Calculated properties

Ba2AgSi3 (Fmmm)
functional: r²SCAN
reflectance (450 nm): 39 %
reflectance (550 nm): 41 %
reflectance (633 nm): 39 %
reflectance (650 nm): 38 %

BaRh2AsP (I4mm)
functional: r²SCAN
reflectance (450 nm): 36 %
reflectance (550 nm): 37 %
reflectance (633 nm): 37 %
reflectance (650 nm): 39 %

Ca2BiAs (P4/mmm)
functional: r2SCAN+rVV10
reflectance (450 nm): 31 %
reflectance (550 nm): 63 %
reflectance (633 nm): 70 %
reflectance (650 nm): 70 %

CaCuZn6 (P4/mmm)
functional: r²SCAN
reflectance (450 nm): 77 %
reflectance (550 nm): 82 %
reflectance (633 nm): 85 %
reflectance (650 nm): 86 %

SrNiPd2In4 (R-3m)
functional: r²SCAN
reflectance (450 nm): 45 %
reflectance (550 nm): 51 %
reflectance (633 nm): 57 %
reflectance (650 nm): 58 %

InSnSb2 (R-3m)
functional: r2SCAN+rVV10
reflectance (450 nm): 80 %
reflectance (550 nm): 80 %
reflectance (633 nm): 79 %
reflectance (650 nm): 80 %

Sc2C (Fd-3m)
functional: r²SCAN
reflectance (450 nm): 23 %
reflectance (550 nm): 48 %
reflectance (633 nm): 51 %
reflectance (650 nm): 50 %

VMn5Si2 (R-3m)
functional: r²SCAN
reflectance (450 nm): 58 %
reflectance (550 nm): 53 %
reflectance (633 nm): 52 %
reflectance (650 nm): 52 %

BaMg3Pd2 (Cmcm)
functional: r²SCAN
reflectance (450 nm): 52 %
reflectance (550 nm): 60 %
reflectance (633 nm): 69 %
reflectance (650 nm): 70 %

SrYMg4 (F-43m)
functional: r²SCAN
reflectance (450 nm): 49 %
reflectance (550 nm): 41 %
reflectance (633 nm): 69 %
reflectance (650 nm): 71 %

Sr2MgAl3 (R-3m)
functional: r²SCAN
reflectance (450 nm): 58 %
reflectance (550 nm): 59 %
reflectance (633 nm): 64 %
reflectance (650 nm): 64 %

Sr4InGa2 (R-3m)
functional: r²SCAN
reflectance (450 nm): 61 %
reflectance (550 nm): 60 %
reflectance (633 nm): 57 %
reflectance (650 nm): 57 %

SrPd2 (P63/mmc)
functional: r²SCAN
reflectance (450 nm): 50 %
reflectance (550 nm): 52 %
reflectance (633 nm): 52 %
reflectance (650 nm): 52 %

Sc3Ir2Ag (P4/mmm)
functional: r²SCAN
reflectance (450 nm): 34 %
reflectance (550 nm): 47 %
reflectance (633 nm): 58 %
reflectance (650 nm): 59 %

LaPtGe (P-6m2)
functional: r²SCAN
reflectance (450 nm): 37 %
reflectance (550 nm): 40 %
reflectance (633 nm): 54 %
reflectance (650 nm): 54 %

Pd8Ga2Sn (C2/m)
functional: r²SCAN
reflectance (450 nm): 51 %
reflectance (550 nm): 57 %
reflectance (633 nm): 60 %
reflectance (650 nm): 60 %

La3Ir2Al4 (C2/m)
functional: r²SCAN
reflectance (450 nm): 51 %
reflectance (550 nm): 52 %
reflectance (633 nm): 55 %
reflectance (650 nm): 56 %

La2Ag3Zn (Pmm2)
functional: r²SCAN
reflectance (450 nm): 54 %
reflectance (550 nm): 62 %
reflectance (633 nm): 72 %
reflectance (650 nm): 73 %

Sc2InAl2 (Cmmm)
functional: r²SCAN
reflectance (450 nm): 48 %
reflectance (550 nm): 52 %
reflectance (633 nm): 53 %
reflectance (650 nm): 54 %

TaCoNi4 (F-43m)
functional: r²SCAN
reflectance (450 nm): 52 %
reflectance (550 nm): 56 %
reflectance (633 nm): 61 %
reflectance (650 nm): 62 %

Li8AuIn2 (R-3m)
functional: r²SCAN
reflectance (450 nm): 60 %
reflectance (550 nm): 80 %
reflectance (633 nm): 81 %
reflectance (650 nm): 81 %

Ca2PdPt4Sn3 (P-4m2)
functional: r²SCAN
reflectance (450 nm): 44 %
reflectance (550 nm): 54 %
reflectance (633 nm): 59 %
reflectance (650 nm): 60 %

Mg2RhAu6 (C2/m)
functional: r²SCAN
reflectance (450 nm): 58 %
reflectance (550 nm): 64 %
reflectance (633 nm): 64 %
reflectance (650 nm): 64 %

Y4C2SbS (P-6m2)
functional: r²SCAN
reflectance (450 nm): 35 %
reflectance (550 nm): 39 %
reflectance (633 nm): 38 %
reflectance (650 nm): 38 %

Y2AuAl6Si4 (R-3m)
functional: r²SCAN
reflectance (450 nm): 48 %
reflectance (550 nm): 48 %
reflectance (633 nm): 51 %
reflectance (650 nm): 50 %

Y5SnSe4 (I4/m)
functional: r2SCAN+rVV10
reflectance (450 nm): 32 %
reflectance (550 nm): 29 %
reflectance (633 nm): 24 %
reflectance (650 nm): 23 %

Nb2NiZn3 (P63/mmc)
functional: r²SCAN
reflectance (450 nm): 52 %
reflectance (550 nm): 56 %
reflectance (633 nm): 56 %
reflectance (650 nm): 57 %

Zr2RuCu (P4/mmm)
functional: r²SCAN
reflectance (450 nm): 46 %
reflectance (550 nm): 52 %
reflectance (633 nm): 56 %
reflectance (650 nm): 56 %

Ti8RhPd3 (P4/mmm)
functional: r²SCAN
reflectance (450 nm): 56 %
reflectance (550 nm): 62 %
reflectance (633 nm): 62 %
reflectance (650 nm): 62 %

V4Mn3Ga (Pmmm)
functional: r²SCAN
reflectance (450 nm): 50 %
reflectance (550 nm): 48 %
reflectance (633 nm): 49 %
reflectance (650 nm): 49 %

Ti3NiO (Cmcm)
functional: r²SCAN
reflectance (450 nm): 48 %
reflectance (550 nm): 52 %
reflectance (633 nm): 58 %
reflectance (650 nm): 58 %

TiW3B4 (Pmm2)
functional: r²SCAN
reflectance (450 nm): 50 %
reflectance (550 nm): 52 %
reflectance (633 nm): 53 %
reflectance (650 nm): 54 %